Simulation summary

[DFT (r2SCAN)] tetragonal NaCuO (I4/mmm): volume of the conventional unit cell (24 atoms) = 357.1 Å³, volume per atom = 14.88 Å³
[DFT (r2SCAN)] CrNi (P4/mmm): unit cell volume = 23.28 Å³, number of atoms in the cell = 2
[DFT (r2SCAN)] orthorhombic CaPdSn₂ (Cmcm): unit-cell volume (16 atoms) = 372.4 Å³
[HSE06+D3] AlSBr (C2/m): unit cell volume (12 atoms) = 332.4 Å³
[DFT (r2SCAN)] tetragonal Ca₂SnGe₂ (P4/mbm): unit cell volume (Z = 2) = 245.1 Å³
[DFT (r2SCAN)] cubic SrFeO₃: unit cell volume = 56.15 Å³, number of atoms in the cell = 5
[DFT (r2SCAN)] tetragonal In₄PBi₂Sb (P4̄m2): volume of the conventional unit cell = 273.5 Å³, number of formula units Z = 1
[DFT (r2SCAN)] hexagonal Sc₂B₃C₃ (P6₃/mcm): unit cell volume = 151.2 Å³, number of formula units Z = 2
[DFT (r2SCAN)] Sr2TaP2 (Pnma): cell volume V (60 atoms) = 1574 Å³, volume per atom = 26.23 Å³
[DFT (r2SCAN)] tetragonal HfZnAl₂ (P4/mmm): unit-cell volume = 65.28 Å³, number of formula units Z = 1, volume per atom = 16.32 Å³
[DFT (LDA)] dyscrasite (Ag₃Sb) (Pmm2): unit cell volume (4 atoms) = 72.90 Å³
[r²SCAN+U] triclinic KLi₂MnF₆ (P1̄): unit cell volume (Z = 2) = 248.2 Å³
[r²SCANh] monoclinic Be₈Ge₈BiAs₃P₁₂ (C2): volume of the unit cell = 1173 Å³, number of atoms in the cell = 64
[PET-OMat-S (machine-learned potential)] rhombohedral GeSi₃ (R3): volume of the conventional unit cell (hexagonal axes) = 761.3 Å³, number of formula units Z = 9
[DFT (r2SCAN)] tetragonal Li₂UO₄ (I4/mmm): unit-cell volume (Z = 2) = 195.2 Å³, volume per atom = 13.94 Å³
[rev-vdW-DF2] rhombohedral HgBiAs (R3m): unit cell volume (hexagonal axes) = 274.4 Å³, number of formula units Z = 3
[DFT (r2SCAN)] orthorhombic Ba₄Y₂Cu₅PdO₁₄ (Pmmm): unit-cell volume = 348.7 Å³, number of formula units Z = 1, volume per atom = 13.41 Å³
[DFT (r2SCAN)] Zr3Au2Al4 (C2/m): conventional cell volume = 329.6 Å³, number of atoms in the cell = 18
[DFT (r2SCAN)] hexagonal LaAgCuGa₃ (P6̄m2): unit cell volume (Z = 1) = 111.3 Å³
[DFT (r2SCAN)] triclinic Ga₇TcSi₈O₂₈ (P1): unit-cell volume (44 atoms) = 488.8 Å³
[DFT (LDA)] rhombohedral Bi₃AsSe₆ (R3m): unit cell volume (hexagonal axes) = 772.4 Å³, number of atoms in the cell = 30
[PET-OMat-S+D3(BJ) (machine-learned potential)] rhombohedral SrBr₂ (R3̄m): cell volume (hexagonal axes, 18 atoms) = 651.3 Å³
[LAK] rhombohedral ordered Ge₀.₄Si₀.₆ (R3̄m): volume of the conventional unit cell (hexagonal axes) = 653.8 Å³, number of atoms in the cell = 30, volume per atom = 21.79 Å³
[DFT (LDA)] trigonal In₂GaSb₃ (P3m1): unit-cell volume = 190.7 Å³, number of atoms in the cell = 6, volume per atom = 31.78 Å³
[PET-MAD-S 1.6+D3(BJ) (machine-learned potential)] rhombohedral PbZn₄Se₂Te₃ (R3m): volume of the conventional unit cell (hexagonal axes, Z = 3) = 860.1 Å³
[SevenNet-0 (machine-learned potential)] 4H-SrMnO₃ (P6₃/mmc) (remark: not the ground state): unit cell volume = 245.9 Å³, number of formula units Z = 4
[r²SCAN+D3(BJ)-ATM+SOC] cubic CuAlGe (F4̄3m): unit-cell volume = 187.5 Å³, number of atoms in the cell = 12
[DFT (r2SCAN)] orthorhombic MgRh₂In₂ (Imma): unit-cell volume = 375.4 Å³, number of formula units Z = 4
[HISS+SOC] PbHg2ZnTe4 (P-4m2): unit cell volume = 284.6 Å³, number of formula units Z = 1
[DFT (r2SCAN)] ScMnCo4 (P-6m2): unit cell volume = 80.76 Å³, number of atoms in the cell = 6
[PET-OMAD-S (machine-learned potential)] hexagonal PtCd₁₅ (P6̄m2): unit cell volume (Z = 1) = 315.8 Å³
[DFT (r2SCAN)] tetragonal ordered InAu₂Sb₀.₅P₀.₅ (I4/mmm): unit-cell volume = 346.0 Å³, number of atoms in the cell = 16, volume per atom = 21.63 Å³